Calculated properties

When CsNaI2O6 (Pm, monoclinic) is calculated with r²SCAN, the directionally averaged hole effective mass (harmonic mean) is 0.994 mₑ and the 50th-percentile optical transition energy is 8.004 eV. We ran r²SCAN+D3(BJ) on BiSb3P4Se4 (P1, triclinic) (remark: doubtful) and found that its directionally averaged hole effective mass (harmonic mean) is 0.644 mₑ. When Li2Al2Se3Te (Pm, monoclinic) is calculated with r²SCAN+D3(BJ), the directionally averaged hole effective mass (harmonic mean) is 0.480 mₑ. We ran r²SCAN on Al7N2P2As3 (Cm, monoclinic) and found that its directionally averaged hole effective mass (harmonic mean) is 0.424 mₑ. We ran LDA on MgSn5O6 (P4mm, tetragonal) and found that its directionally averaged hole effective mass (harmonic mean) is 1.275 mₑ. When GaAlBSb3 (Imm2, orthorhombic) is calculated with MN15-L (remark: doubtful: the gap is so narrow that the bands may be inverted), the directionally averaged hole effective mass (harmonic mean) is 0.157 mₑ. We ran LDA on InScN2 (P-3m1) (remark: doubtful) and found that its directionally averaged hole effective mass (harmonic mean) is 0.285 mₑ. When GaAl5P4As2 (Cm, monoclinic) is calculated with GGA-PBEsol, the directionally averaged hole effective mass (harmonic mean) is 0.345 mₑ. We ran mTASK on CTe2 (Pnma, orthorhombic) and found that its directionally averaged hole effective mass (harmonic mean) is 0.699 mₑ. When PdTeO3 (P21/m, monoclinic) is calculated with rVV10, the directionally averaged hole effective mass (harmonic mean) is 1.821 mₑ, the G_H is 19.92 GPa, the polycrystalline Young's modulus (Hill) is 51.86 GPa and the polycrystalline Poisson's ratio ν (Hill average) is 0.301. When Ba3Y4O9 (R3, rhombohedral) (-1% biaxial strain in the (10-10) plane) is calculated with GGA-PBEsol, the directionally averaged hole effective mass (harmonic mean) is 1.095 mₑ, the E(ε) − E(0) is 2.216 meV/atom and the mean in-plane stress σ_∥ (positive = tensile) is -1.978 GPa. When CaPdSe2O6 (C2/c) is calculated with r²SCAN, the directionally averaged hole effective mass (harmonic mean) is 1.739 mₑ. When KAu2As (Cmcm, orthorhombic) is calculated with r²SCAN (remark: doubtful), the directionally averaged hole effective mass (harmonic mean) is 0.576 mₑ. When CuAgAl2Se2Te2 (P1, triclinic) is calculated with SG4, the directionally averaged hole effective mass (harmonic mean) is 0.265 mₑ and the highest zone-center phonon frequency of the computed cell is 350.1 cm⁻¹. We ran LAK on NaLiSeO4 (F-43m, cubic) (remark: doubtful) and found that its directionally averaged hole effective mass (harmonic mean) is 2.257 mₑ. When MgZnGeO4 (Imma, orthorhombic) is calculated with vdW-DF-C09 (remark: doubtful), the directionally averaged hole effective mass (harmonic mean) is 1.339 mₑ.